First-principles data

| Compound | Symmetry | Method | Unit-cell volume [Å³] | Number of atoms in the cell |
|---|---|---|---|---|
| Ti₂AgCd | P4/mmm | optB86b-vdW | 69.40 | 4 |